LDA gives Ga substituting for Si (6-fold site) in Zr10Si7 (P-31m) (1 in 21) a density of states within about 0.4 eV of the Fermi level of 0.647 states/eV per atom.
PBEsol gives tetragonal Ca₂ZnGa₃Al₄ (P4̄m2) a computed band gap of 0.00 eV.
r²SCAN+rVV10 gives a-(Ta₂O₅)₀.₆₂₆(SiO₂)₀.₃₇₄ (remark: a learned potential made the glass) a Cahill-Pohl minimum thermal conductivity at 300 K of 0.76 W/(m K), a Cahill-Pohl minimum thermal conductivity at high temperature of 0.82 W/(m K), a longitudinal speed of sound of 4.02 km/s and a transverse speed of sound of 2.29 km/s.
r2SCAN gives the cubic Laves phase YCo₂ (331) surface a surface energy of 1.52 J/m2.
r2SCAN predicts that Ti3Nb2Mo (C2/m) has a volume of 17.1 Å³/atom.
r2SCAN gives hexagonal Zr₆FeGe₂ (P6̄2m) a states at the Fermi level of 0.81 per eV per atom.
r²SCAN+rVV10 gives TaVTe4 (P2/m) a bulk modulus of 30 GPa.
r²SCAN shifted to the HSE06 gap predicts that monoclinic Ac₂PaPuN₆ (P2₁/c) has a computed onset above band gap of 0.34 eV, an onset of direct absorption at 10 per μm of 2.42 eV, a direct absorption at 589 nm of 0.21 per μm and an efficiency of an ideal solar cell 0.5 μm thick by direct absorption of 16.0 %.
r2SCAN predicts that rhombohedral Hg₄MgSeTe₄ (R3m) has a lowest optical phonon at the zone centre (negative if imaginary) of 15.34 cm⁻¹.
HSE06 with spin–orbit coupling gives monoclinic Y₂Ag₂TeSe₃ (Cm) a undoped carriers of each sign (900 K) of 4e+15 per cm³.
PBEsol predicts that tetragonal CsF₂ (I4/mmm) has a density of states within about 0.2 eV of the Fermi level of 0.462 states/eV per atom and a mean Fermi velocity of 4.954 10⁵ m/s.
r²SCAN+rVV10 predicts that monoclinic CaTcCl₆ (C2/m) has a formation energy of -1.65 eV/atom.
r²SCAN+rVV10 shifted to the HSE06 gap gives BeGa2Te4 (I-4) a refractive index at 589 nm (across c) of 3.42 and a refractive index at 589 nm (along c) of 3.37.
r2SCAN gives rhombohedral YBi(BO₃)₂ (R3̄) a shear modulus of 52.7 GPa, a Young's modulus of 140 GPa, a Poisson ratio of 0.33, a density of 5.54 g/cm³, a hydrostatic bulk modulus of 133 GPa and a universal anisotropy index of 1.3.
r²SCAN+rVV10 gives TiN(001) on top of Al-terminated Ti₂AlC(0001) a work of separation of 1.48 J/m², a work of adhesion (at most twice the metal's surface energy) of 1.48 J/m², a contact angle of 99.9 degrees and a spacing of 2.18 Å.
r2SCAN gives orthorhombic La₂HfO₅ (Pnma) a computed least direct gap slope with log volume of 0.31 eV and a hydrostatic bulk modulus of 144 GPa.
SevenNet-l3i5 (machine-learned potential) gives tetragonal Ni₂AuIn (P4/mmm) an elastic constant C44 of 49.09 GPa, a Poisson's ratio (Hill average) of 0.376, a longitudinal speed of sound in a polycrystal of 3.962 km/s, a transverse speed of sound in a polycrystal of 1.768 km/s and an elastic Debye temperature of 240.3 K.
r2SCAN gives trigonal Ba₃Pt₄Zn₂In₂ (P3̄m1) a computed band gap of 0.00 eV.
r2SCAN predicts that tetragonal Co₂AgZn₉ (P4/mmm) has a plasma frequency of 2.77 eV, a rms Fermi velocity of 3.82 ×10⁵ m/s, a resistivity times mean free path of 28.2 ×10⁻¹⁶ Ω m², a lowest plasma frequency of 2.20 eV, a highest plasma frequency of 3.02 eV and a resistivity times mean free path along best axis of 24.7 ×10⁻¹⁶ Ω m².
r2SCAN gives tetragonal La₂MgAg₄Zn₃ (P4̄m2) a states at the Fermi level per eV per atom of its element (La 5d) of 1.49, a states at the Fermi level per eV per atom of its element (La 4f) of 0.15, a states at the Fermi level per eV per atom of its element (Ag 4d) of 0.049 and a states at the Fermi level per eV per atom of its element (Zn 3d) of 0.009.
r2SCAN predicts that orthorhombic bismuth scandate (BiScO₃) (Pcca) has a gap slope with pressure of -13.0 meV/GPa, a computed gap slope with log volume of 0.68 eV, a computed least direct gap slope with log volume of 0.68 eV and a hydrostatic bulk modulus of 52.7 GPa.
PBEsol gives monoclinic PtPdSi₂ (P2₁/m) (-3% (100) biaxial strain) a density of states within about 0.2 eV of the Fermi level of 0.248 states/eV per atom, an energy relative to the unstrained cell of 24.75 meV/atom and a mean in-plane stress, positive in tension of -8.764 GPa.
r²SCAN+rVV10 gives Cs2NaAsCl6 (Fm-3m) an energy above hull of 11 meV/atom, a cohesive energy of 3.14 eV/atom and a density of 3.38 g/cm³.
r²SCAN's bands fitted to HSE06's (with spin-orbit coupling) gives lithium niobate-type zinc metagermanate (temperature: 300, bands: hse06, carriers: electrons, doping: 19) a band gap of the bands used, in HSE06 with spin-orbit coupling of 3.71 eV.